CsAlS2 (C2/c) was studied in AFQMC on cohesion (against r2SCAN), where its AFQMC correction to the cohesive energy equals 0.08 eV per atom.